Calculated properties

compound  symmetry  case  method  remark  result  experimental value
Nb3Au2  I4/mmm  -  r²SCAN  -  avg. on-site spring constant k of Nb 172 N/m; avg. on-site spring constant k of Au 124 N/m  -
Ba5Al2S8  Cmce  -  r²SCAN+rVV10  -  c-axis hole mass m_h,c 0.87 m₀; a-axis hole mass m_h,a 5.0 m₀; hole effective mass along the b axis 24 m₀  -
tetragonal TaAl14 intermetallic  P4_2/mnm  -  r²SCAN  -  atomic volume 16.3 A^3/atom  -
AgNiO2 (silver nickel oxide)  -  (001) surface slab, about 7 Å thick (on the ordered crystal's own axes)  PBEsol+DMFT  -  maximum PM-phase persistent d-shell moment 1.175 μB; largest instantaneous d-shell magnetic moment 1.531 μB  -
NdRh2Si2  I4/mmm  -  r²SCAN  -  absorption cross section per particle volume (C_abs/V) for a small sphere immersed in water, 400 to 700 nm 21 μm²/μm³; absorption cross section per particle volume (C_abs/V) for a small sphere immersed in water, 700 to 1350 nm 5.3 μm²/μm³  -
3C-SiC  F-43m  -  r²SCAN  -  D_calc 3.22 g cm⁻³; ΔE vs. competing phases -299 meV/atom; crystal binding energy relative to isolated atoms 6.44 eV/atom  density = 3.16 g/cm³ (β), cohesive energy = 1185 kJ/mol (zinc blende)
monoclinic C6H5Ag2BrO5S  P2_1/c  -  r²SCAN+rVV10 shifted to the HSE06 gap  -  threshold energy for direct absorption of 1 per micrometer 3.66 eV; theoretical energy difference ΔE (absorption onset minus band gap) 0.12 eV; threshold energy for direct absorption of 10 per micrometer 3.94 eV; direct-transition absorption coefficient α(589 nm) 0.00 per μm; ideal solar cell efficiency η (thickness L = 0.5 μm, direct absorption) 0.7 %  -
monoclinic La2PdScO6 (lanthanum palladium scandium oxide)  C2/m  -  r²SCAN  -  elastic constant C44 59.3 GPa; elastic constant C55 77.4 GPa; elastic constant C66 54.5 GPa; elastic constant C15 -30.7 GPa; elastic constant C25 -29.6 GPa; elastic constant C35 -21.3 GPa  -
monoclinic LaRuZn2 intermetallic  P2_1/m  -  r²SCAN  -  reflectance at a wavelength of 450 nm 50 %; reflectance at a wavelength of 550 nm 53 %; reflectance at a wavelength of 633 nm 55 %; reflectance at a wavelength of 650 nm 55 %  -
Ag5Pb2O6  P-31m  -  r²SCAN  -  ε_1 at 633 nm 7.6; imaginary part of the dielectric function at 633 nm 2.9  -
rhombohedral Hf5P2Te4  R-3m  -  r²SCAN+rVV10  -  single-layer thickness (outermost atoms, center to center) 17.00 Å; layer strain upon isolation from the bulk 0.0 %; interlayer d-spacing of the bulk 20.38 Å; minimum interatomic separation between neighbouring layers 4.02 Å  -
cubic ZrVMn4 intermetallic  F-43m  neutral Va_V, 24-atom cell  r²SCAN  doubtful  density of states N(E) averaged over approximately E_F ± 0.4 eV 0.920 states/eV per atom; spin polarization near E_F -9.48 %; total magnetic moment per cell 27.3 μB; largest local spin magnetic moment μ_spin 2.710 μB  -
monoclinic C4H9Cl3Sn  P2_1/m  -  r²SCAN+rVV10  -  chlorine 3p occupation number per atom 5.4; mean energy of the filled chlorine 3p states measured from the valence band edge -1.69 eV  -
Fm-3m TaC(100) on F-43m ErAuSn(100)  -  -  r²SCAN+rVV10  this method failed a lab check: work of separation  work of separation (WoS) 1.41 J m-2  -
Ba2CuAgGe6  Amm2  -  r²SCAN  -  atomic volume 22.1 A^3/atom  -
tetragonal ThMn2GaSi (thorium manganese gallium silicide)  I4mm  -  r²SCAN  -  incompressibility 98 GPa  -